Simulation summary

r2SCAN meta-GGA run on LiEuH3 (Pm-3m) finished: B/G = 0.93, speed of longitudinal sound waves = 4.77 km/s, transverse sound velocity = 3.17 km/s, average sound velocity = 3.47 km/s, Debye temperature θD = 475 K, minimum lattice contribution to the thermal conductivity = 1.3 W/(m K)
r2SCAN meta-GGA run on monoclinic Nb7LaO12 (P21/c, #14) finished: B/G = 1.89, speed of longitudinal sound waves = 6.87 km/s, transverse sound velocity = 3.83 km/s, average sound velocity = 4.26 km/s, Debye temperature θD = 547 K, minimum lattice contribution to the thermal conductivity = 1.5 W/(m K)
r²SCAN+rVV10 run on C12H22Br2 (C2/c) finished: B/G = 1.65, speed of longitudinal sound waves = 3.59 km/s, transverse sound velocity = 2.07 km/s, average sound velocity = 2.30 km/s, Debye temperature θD = 335 K, minimum lattice contribution to the thermal conductivity = 1.0 W/(m K)
r2SCAN meta-GGA run on tetragonal Pd2CoTi3 (P4/mmm, #123) (remark: metallic, and in good metals electrons carry most of the heat) finished: B/G = 3.19, speed of longitudinal sound waves = 5.33 km/s, transverse sound velocity = 2.51 km/s, average sound velocity = 2.82 km/s, Debye temperature θD = 341 K, minimum lattice contribution to the thermal conductivity = 0.95 W/(m K)
r2SCAN meta-GGA run on tetragonal sodium carbide (I41/acd, #142) finished: B/G = 1.92, speed of longitudinal sound waves = 5.72 km/s, transverse sound velocity = 3.17 km/s, average sound velocity = 3.53 km/s, Debye temperature θD = 404 K, minimum lattice contribution to the thermal conductivity = 0.99 W/(m K)
r2SCAN meta-GGA run on tetragonal In2Ni6C (P4/mmm, #123) (remark: metallic, and in good metals electrons carry most of the heat) finished: B/G = 2.71, speed of longitudinal sound waves = 5.36 km/s, transverse sound velocity = 2.67 km/s, average sound velocity = 2.99 km/s, Debye temperature θD = 390 K, minimum lattice contribution to the thermal conductivity = 1.1 W/(m K)
r2SCAN meta-GGA run on tetragonal Zn4Mg8Y (I4/mmm, #139) (remark: metallic, and in good metals electrons carry most of the heat) finished: B/G = 1.30, speed of longitudinal sound waves = 5.55 km/s, transverse sound velocity = 3.42 km/s, average sound velocity = 3.78 km/s, Debye temperature θD = 416 K, minimum lattice contribution to the thermal conductivity = 0.95 W/(m K)
r2SCAN meta-GGA run on cubic BiMg7 (Fm-3m, #225) (remark: metallic, and in good metals electrons carry most of the heat) finished: B/G = 2.01, speed of longitudinal sound waves = 4.54 km/s, transverse sound velocity = 2.48 km/s, average sound velocity = 2.77 km/s, Debye temperature θD = 288 K, minimum lattice contribution to the thermal conductivity = 0.65 W/(m K)
r2SCAN meta-GGA run on monoclinic Cd2Na4Si3O10 (C2/c, #15) finished: B/G = 2.25, speed of longitudinal sound waves = 5.75 km/s, transverse sound velocity = 3.04 km/s, average sound velocity = 3.40 km/s, Debye temperature θD = 428 K, minimum lattice contribution to the thermal conductivity = 1.2 W/(m K)
r2SCAN meta-GGA run on Y2Rh2Ir3B4 (Fmmm) (remark: metallic, and in good metals electrons carry most of the heat) finished: B/G = 1.98, speed of longitudinal sound waves = 5.74 km/s, transverse sound velocity = 3.15 km/s, average sound velocity = 3.52 km/s, Debye temperature θD = 438 K, minimum lattice contribution to the thermal conductivity = 1.2 W/(m K)
r2SCAN meta-GGA run on tetragonal Pt2Ni (I4/mmm, #139) (remark: metallic, and in good metals electrons carry most of the heat) finished: B/G = 2.53, speed of longitudinal sound waves = 4.59 km/s, transverse sound velocity = 2.33 km/s, average sound velocity = 2.62 km/s, Debye temperature θD = 324 K, minimum lattice contribution to the thermal conductivity = 0.89 W/(m K)
r2SCAN meta-GGA run on triclinic BaAsF5 (P-1, #2) finished: B/G = 2.06, speed of longitudinal sound waves = 3.46 km/s, transverse sound velocity = 1.88 km/s, average sound velocity = 2.10 km/s, Debye temperature θD = 248 K, minimum lattice contribution to the thermal conductivity = 0.64 W/(m K)
r2SCAN meta-GGA run on Ni2Pd5 (I4/mmm) (remark: metallic, and in good metals electrons carry most of the heat) finished: B/G = 2.98, speed of longitudinal sound waves = 4.96 km/s, transverse sound velocity = 2.39 km/s, average sound velocity = 2.68 km/s, Debye temperature θD = 333 K, minimum lattice contribution to the thermal conductivity = 0.94 W/(m K)
r2SCAN meta-GGA run on rhombohedral Al3Cu4 (R-3, #148) (remark: metallic, and in good metals electrons carry most of the heat) finished: B/G = 2.72, speed of longitudinal sound waves = 5.79 km/s, transverse sound velocity = 2.88 km/s, average sound velocity = 3.23 km/s, Debye temperature θD = 413 K, minimum lattice contribution to the thermal conductivity = 1.2 W/(m K)
r²SCAN+rVV10 run on olivine-type Ca2SiSe4 finished: B/G = 2.39, speed of longitudinal sound waves = 4.15 km/s, transverse sound velocity = 2.15 km/s, average sound velocity = 2.40 km/s, Debye temperature θD = 236 K, minimum lattice contribution to the thermal conductivity = 0.51 W/(m K)
r²SCAN+U run on triclinic V3O4F2 (P-1, #2) finished: B/G = 2.19, speed of longitudinal sound waves = 8.11 km/s, transverse sound velocity = 4.32 km/s, average sound velocity = 4.83 km/s, Debye temperature θD = 655 K, minimum lattice contribution to the thermal conductivity = 1.9 W/(m K)
r2SCAN meta-GGA run on orthorhombic Au6Cu5Ni (Immm, #71) (remark: metallic, and in good metals electrons carry most of the heat) finished: B/G = 4.96, speed of longitudinal sound waves = 3.70 km/s, transverse sound velocity = 1.48 km/s, average sound velocity = 1.67 km/s, Debye temperature θD = 205 K, minimum lattice contribution to the thermal conductivity = 0.63 W/(m K)
r²SCAN+U run on monoclinic lutetium nickelate finished: B/G = 2.19, speed of longitudinal sound waves = 5.97 km/s, transverse sound velocity = 3.18 km/s, average sound velocity = 3.55 km/s, Debye temperature θD = 486 K, minimum lattice contribution to the thermal conductivity = 1.5 W/(m K)
r2SCAN meta-GGA run on AlTi4S8 (F-43m) finished: B/G = 1.85, speed of longitudinal sound waves = 6.21 km/s, transverse sound velocity = 3.48 km/s, average sound velocity = 3.87 km/s, Debye temperature θD = 431 K, minimum lattice contribution to the thermal conductivity = 1.0 W/(m K)
r²SCAN+rVV10 run on tetragonal BAsSe4 (I-4, #82) finished: B/G = 1.60, speed of longitudinal sound waves = 3.46 km/s, transverse sound velocity = 2.02 km/s, average sound velocity = 2.24 km/s, Debye temperature θD = 232 K, minimum lattice contribution to the thermal conductivity = 0.50 W/(m K)
r2SCAN meta-GGA run on orthorhombic CoHf3 (Cmcm, #63) (remark: metallic, and in good metals electrons carry most of the heat) finished: B/G = 2.94, speed of longitudinal sound waves = 3.66 km/s, transverse sound velocity = 1.77 km/s, average sound velocity = 1.99 km/s, Debye temperature θD = 221 K, minimum lattice contribution to the thermal conductivity = 0.56 W/(m K)
r2SCAN meta-GGA run on monoclinic GaIn11Ba (C2/m, #12) (remark: metallic, and in good metals electrons carry most of the heat) finished: B/G = 5.08, speed of longitudinal sound waves = 2.66 km/s, transverse sound velocity = 1.05 km/s, average sound velocity = 1.19 km/s, Debye temperature θD = 117 K, minimum lattice contribution to the thermal conductivity = 0.29 W/(m K)
r2SCAN meta-GGA run on Cs2RhAgH6 (P-3m1) finished: B/G = 2.29, speed of longitudinal sound waves = 2.73 km/s, transverse sound velocity = 1.44 km/s, average sound velocity = 1.61 km/s, Debye temperature θD = 182 K, minimum lattice contribution to the thermal conductivity = 0.45 W/(m K)
r²SCAN+U run on monoclinic FeAg2SrF8 (P2/m, #10) finished: B/G = 2.39, speed of longitudinal sound waves = 3.64 km/s, transverse sound velocity = 1.89 km/s, average sound velocity = 2.11 km/s, Debye temperature θD = 259 K, minimum lattice contribution to the thermal conductivity = 0.70 W/(m K)